Calculated properties

Formula & Space group & Functional & Result \\
\hline
calcium tin fluoride CaSn2F6 & P-1 & r2SCAN+rVV10 & computed layer band gap 4.34 eV; computed layer least direct gap 4.43 eV; computed layer band gap with spin-orbit coupling 4.30 eV \\
YOBr & P4/nmm & r2SCAN+rVV10 & computed layer band gap 5.32 eV \\
C4H6CuO5 & Pmn21 & r2SCAN+rVV10 & computed layer band gap 1.72 eV; computed layer least direct gap within one spin 1.76 eV \\
NbS2ICl & P-1 & HSE06 & computed layer band gap 2.48 eV \\
CrSeI & Cmcm & HSE06 & computed layer band gap 0.98 eV \\
NaAsBr4 & C2/c & HSE06 & computed layer band gap 3.74 eV \\
Sr-Au-Zn compound Sr6Au2Zn & Fmmm & r2SCAN+rVV10 & computed layer band gap 0.00 eV \\